MACE-MPA-0 (machine-learned potential) predicts that ordered SnS$_{0.75}$Se$_{0.25}$ (P4/mmm, No. 123) has a V/N of 26 Å3/atom. r²SCAN+rVV10 predicts that AgCdGaTe$_{3}$ (I$\bar{4}$2d, No. 122) has a V/N of 32 Å3/atom.